Simulation summary

Fe3Co2Ni intermetallic in P-3m1; WC; magnetic moment per formula unit 12.21 μB
AcGa2 in P6/mmm; r2SCAN+rVV10; net moment 0.00 μB/formula unit
TiZn2 in R3m; r2SCAN+D4; net moment m per formula unit 0.00 Bohr magnetons
iron cobalt nickel boride Fe2CoNiB4 in Pm; LDA (remark: another spin order may be lower); total spin moment 0.89 μB/formula unit
palladium indium arsenide Pd4InAs in Pmc2_1; r2SCAN; total spin moment per formula unit 0.00 μB
tin selenide Sn5Se4 in P2_1/c; r2SCAN+rVV10; total spin moment 0.00 μB/formula unit
lanthanum thorium tantalum oxide LaThTaO6 in P321; r2SCAN; net magnetic moment 0.00 μB per formula unit
iron gallium oxide FeGaO4 in P2_1/c; r2SCAN (remark: not the ground state); total spin moment per formula unit 3.00 μB
GeSb4Te4 in P-3m1; r2SCAN+rVV10; total magnetic moment per formula unit 0.00 μB
CoAl2O4 in Pnma; r2SCAN+U+rVV10; total magnetic moment 0.00 μB per formula unit
vanadium tantalum molybdenum sulfide V2TaMoS8 in Imm2; r2SCAN+D3(BJ) (remark: another spin order may be lower); net moment m per formula unit 2.02 Bohr magnetons
RuFeP2 in P21/m; SCAN+rVV10; total magnetic moment 0.46 μB per formula unit
copper oxide Cu5O in I4/mmm; r2SCAN; magnetic moment 0.00 μB per formula unit
barium nickel oxide BaNiO2 in P4/nmm; r2SCAN+U; magnetic moment per formula unit 0.00 μB
suanite (Mg2B2O5); PBE0; total spin moment 0.00 μB per formula unit
hafnium vanadium carbide Hf2V2C3 in R-3m; r2SCAN; total spin moment 0.00 μB/formula unit
VPO3 in R3m; PBEsol (remark: not the ground state); magnetic moment per formula unit 0.00 μB
orthorhombic Sc2Mo3O12; r2SCAN; total spin moment 0.00 μB/formula unit
YInSb2O8 in P2/c; HSE06; magnetic moment 0.00 μB/formula unit
L11 PtCo; r2SCAN; total spin moment per formula unit 2.22 μB
Pa2O4S in R-3m; r2SCAN+rVV10; magnetic moment 0.00 μB/formula unit
LaLu8Y7O16(O2)8 in Cm; r2SCAN; total spin moment 0.00 μB per formula unit
bismuth copper palladium sulfide BiCuPdS3 in P2_12_12_1; r2SCAN; magnetic moment 0.00 μB per formula unit
Na4Al3Ge3O12Br sodalite; r2SCAN; total moment μ_tot 0.00 μB per formula unit